{"compound": "Ta5Nb4", "space_group": "Fmmm", "method": "r2SCAN", "shortest Nb–Nb bond length [Å]": 2.84, "nearest-neighbour Ta–Nb distance [Å]": 2.84, "shortest Ta–Ta bond length [Å]": 2.85}